Simulation summary

Task: estimate the r2SCAN with HSE06's shift result for amorphous Si67Zr17Al9Ca7 oxynitride with 28% N (remark: a learned potential made the glass).
Answer: computed Tauc bandgap Eg 4.58 eV and refractive index (633 nm) 1.815

Task: estimate the r2SCAN with HSE06's shift result for amorphous Ti0.33Nb0.31Si0.3Ta0.06O2.19 (remark: a learned potential made the glass).
Answer: computed Tauc bandgap Eg 4.46 eV and refractive index (633 nm) 1.968

Task: estimate the r2SCAN with HSE06's shift result for amorphous Hf0.31La0.29Al0.27Y0.13O1.66 (remark: a learned potential made the glass).
Answer: computed Tauc bandgap Eg 5.538 eV and refractive index (633 nm) 1.950

Task: estimate the r2SCAN with HSE06's shift result for amorphous Al0.76B0.24Ox (remark: a learned potential made the glass).
Answer: computed Tauc bandgap Eg 5.940 eV and refractive index (633 nm) 1.633

Task: estimate the r2SCAN with HSE06's shift result for amorphous Si0.63Ba0.2B0.17O1.72 (remark: a learned potential made the glass).
Answer: computed Tauc bandgap Eg 6.484 eV and refractive index (633 nm) 1.567

Task: estimate the r2SCAN with HSE06's shift result for amorphous Te0.34Ge0.28S0.28In0.1 (remark: a learned potential made the glass; this method failed a lab check: Tauc gap, between like materials).
Answer: computed Tauc bandgap Eg 0.751 eV

Task: estimate the r2SCAN with HSE06's shift result for amorphous Hf0.64Zr0.27Si0.09O2 (remark: a learned potential made the glass).
Answer: computed Tauc bandgap Eg 5.274 eV and refractive index (633 nm) 2.086

Q: What does r2SCAN with HSE06's shift give for amorphous Al0.69Si0.26B0.05O1.63 (remark: a learned potential made the glass)?
A: The computed Tauc bandgap Eg is 5.816 eV and the refractive index (633 nm) is 1.624.

Q: What does r2SCAN with HSE06's shift give for amorphous Ta0.68Si0.13Ti0.13Ga0.06O2.31 (remark: a learned potential made the glass)?
A: The computed Tauc bandgap Eg is 4.597 eV and the refractive index (633 nm) is 2.015.

Q: What does r2SCAN with HSE06's shift give for amorphous Ta0.59La0.41O2.09 (remark: a learned potential made the glass)?
A: The computed Tauc bandgap Eg is 4.930 eV and the refractive index (633 nm) is 2.060.

Task: estimate the r2SCAN with HSE06's shift result for amorphous Te0.56Ge0.24As0.2 (remark: a learned potential made the glass; this method failed a lab check: Tauc gap, between like materials).
Answer: computed Tauc bandgap Eg 0.657 eV

Task: estimate the r2SCAN with HSE06's shift result for amorphous Si0.7Ge0.3O2 (remark: a learned potential made the glass).
Answer: computed Tauc bandgap Eg 5.933 eV and refractive index (633 nm) 1.519

Task: estimate the r2SCAN with HSE06's shift result for amorphous Ta0.73Ti0.27O2.37 (remark: a learned potential made the glass).
Answer: computed Tauc bandgap Eg 4.45 eV and refractive index (633 nm) 2.158

Task: estimate the r2SCAN with HSE06's shift result for amorphous B0.49Ge0.39Si0.12O1.75 (remark: a learned potential made the glass).
Answer: computed Tauc bandgap Eg 5.934 eV and refractive index (633 nm) 1.539

Task: estimate the r2SCAN with HSE06's shift result for amorphous Ge0.28Te0.28Se0.25Sb0.19 (remark: a learned potential made the glass; this method failed a lab check: Tauc gap, between like materials).
Answer: computed Tauc bandgap Eg 0.775 eV

Q: What does r2SCAN with HSE06's shift give for amorphous Ta0.71Si0.22Ti0.07O2.35 (remark: a learned potential made the glass)?
A: The computed Tauc bandgap Eg is 4.755 eV and the refractive index (633 nm) is 1.976.

Q: What does r2SCAN with HSE06's shift give for amorphous Se0.86As0.08S0.06 (remark: a learned potential made the glass; this method failed a lab check: Tauc gap, between like materials)?
A: The computed Tauc bandgap Eg is 1.498 eV.

Q: What does r2SCAN with HSE06's shift give for amorphous Ge0.45Se0.37Si0.18 (remark: a learned potential made the glass; this method failed a lab check: Tauc gap, between like materials)?
A: The computed Tauc bandgap Eg is 0.906 eV.

Task: estimate the r2SCAN with HSE06's shift result for amorphous Ge0.47Te0.4In0.13 (remark: a learned potential made the glass; this method failed a lab check: Tauc gap, between like materials).
Answer: computed Tauc bandgap Eg 0.250 eV

Q: What does r2SCAN with HSE06's shift give for amorphous Hf0.59Al0.41O1.79 (remark: a learned potential made the glass)?
A: The computed Tauc bandgap Eg is 5.630 eV and the refractive index (633 nm) is 1.979.

Q: What does r2SCAN with HSE06's shift give for amorphous Hf0.86Ti0.14Ox (remark: a learned potential made the glass)?
A: The computed Tauc bandgap Eg is 4.240 eV and the refractive index (633 nm) is 2.151.

Task: estimate the r2SCAN with HSE06's shift result for amorphous Te0.4Ge0.34Se0.26 (remark: a learned potential made the glass; this method failed a lab check: Tauc gap, between like materials).
Answer: computed Tauc bandgap Eg 0.761 eV

Task: estimate the r2SCAN with HSE06's shift result for amorphous Hf0.67Nb0.33O2.17 (remark: a learned potential made the glass).
Answer: computed Tauc bandgap Eg 4.34 eV and refractive index (633 nm) 2.135

Task: estimate the r2SCAN with HSE06's shift result for amorphous Ti0.61Ta0.39O2.2 (remark: a learned potential made the glass).
Answer: computed Tauc bandgap Eg 4.145 eV and refractive index (633 nm) 2.294

Task: estimate the r2SCAN with HSE06's shift result for amorphous Hf0.46Al0.29Sc0.13Si0.12O1.79 (remark: a learned potential made the glass).
Answer: computed Tauc bandgap Eg 5.782 eV and refractive index (633 nm) 1.908

Task: estimate the r2SCAN with HSE06's shift result for amorphous Sb47Te53 (remark: a learned potential made the glass; this method failed a lab check: Tauc gap, between like materials).
Answer: computed Tauc bandgap Eg 0.561 eV

Q: What does r2SCAN with HSE06's shift give for amorphous Se0.64As0.36 (remark: a learned potential made the glass; this method failed a lab check: Tauc gap, between like materials)?
A: The computed Tauc bandgap Eg is 1.549 eV.

Q: What does r2SCAN with HSE06's shift give for amorphous Ta62Ba15Zr13Ge10 oxide (remark: a learned potential made the glass)?
A: The computed Tauc bandgap Eg is 4.792 eV and the refractive index (633 nm) is 2.022.

Q: What does r2SCAN with HSE06's shift give for amorphous Hf0.67Y0.22Lu0.11O1.84 (remark: a learned potential made the glass)?
A: The computed Tauc bandgap Eg is 5.470 eV and the refractive index (633 nm) is 2.051.